Simulation summary

Task: estimate the r2SCAN shifted to the HSE06 gap result for Ga2Mo3O12 (Pbcn).
Answer: refractive index at long wavelengths 1.89, electronic permittivity 3.58, refractive index at 589 nm 1.94, birefringence at long wavelengths 0.008, birefringence at 589 nm 0.009 and Abbe number 29

Q: What does PBEsol give for AgSn4 (Ccce)?
A: The lowest optical phonon at the zone centre (negative if imaginary) is 19.46 cm⁻¹.

Task: estimate the HSE06 result for Cs3KCr2Br9 (P-3m1).
Answer: sizes of the largest moments within atomic spheres (Cr) 3.27 μB

Task: estimate the r2SCAN+rVV10 result for La5RhGa2 (Pbam).
Answer: shear modulus 17 GPa and Young's modulus 46 GPa

Task: estimate the r²SCAN result for BiZnIn2O6 (R3).
Answer: net magnetic moment 0.00 μB per atom

Q: What does HSE06 give for CsRb3Zn2Pb2 (Pm)?
A: The calculated least direct gap is 0.59 eV, the calculated band gap with spin-orbit coupling is 0.48 eV and the calculated least direct gap with spin-orbit coupling is 0.68 eV.

Task: estimate the r²SCAN result for BaPb2Ti2O7 (R32).
Answer: energy above hull 74 meV/atom, cohesive energy 5.69 eV/atom, density 5.48 g/cm³ and formation energy with spin-orbit coupling -2.575 eV/atom

Task: estimate the r²SCAN result for Ta6W5Rh (Immm).
Answer: interband ε2 (3 eV) 17 and interband ε2 (5 eV) 17

Q: What does r2SCAN+U give for Fe17InO24 (Imm2)?
A: The other spins edge below the valence band top is 0.91 eV and the other spins edge above the conduction band bottom is 0.71 eV.

Task: estimate the r²SCAN result for Ag2AuSb (P4/mmm).
Answer: field gradient Vzz (Ag) 1.58 ×10²¹ V/m², field gradient's asymmetry (Ag) 0.71, field gradient Vzz (Sb) -7.43 ×10²¹ V/m², field gradient's asymmetry (Sb) 0.00, quadrupole coupling size (Sb) 97.5 MHz and highest NQR line (Sb) 29.2 MHz

Task: estimate the r²SCAN result for K3HoSi3O9 (Pmn21).
Answer: nearest neighbours (Si–O) 1.60 Å, nearest neighbours (Ho–O) 2.21 Å and nearest neighbours (K–O) 2.62 Å

Task: estimate the r²SCAN result for Ti4CuAu (P4/mmm).
Answer: interband ε2 (3 eV) 12 and interband ε2 (5 eV) 7.1

Task: estimate the r2SCAN+rVV10 result for Sr3Ca3As4P2 (P-62m) (at 300 K).
Answer: lattice thermal conductivity 3.5 W/(m K), isotopically pure lattice thermal conductivity 3.5 W/(m K), lattice thermal conductivity in 100 nm grains 2.2 W/(m K), lattice thermal diffusivity 2.4 mm²/s, isochoric heat capacity 1.43 MJ/(m³ K) and heat capacity weighted anharmonic linewidth percent of frequency 1.8

Task: estimate the r²SCAN result for Sc4NiRu2In (R-3m).
Answer: interband ε2 (0.5 eV) 114, interband ε2 (0.75 eV) 61, interband ε2 (1 eV) 34, interband ε2 (1.25 eV) 17, interband ε2 (1.5 eV) 11 and interband ε2 (2 eV) 11

Task: estimate the r²SCAN result for Ni2MnAl (I4/mmm).
Answer: absorption of a small sphere in water (400 to 700 nm) 21 μm²/μm³ and absorption of a small sphere in water (700 to 1350 nm) 8.2 μm²/μm³

Q: What does LDA give for NbS (P-6m2)?
A: The density of states within about 0.2 eV of the Fermi level is 0.579 states/eV per atom, the mean Fermi velocity is 5.925 10⁵ m/s and the energy relative to the NiAs type structure is 19.75 meV/atom.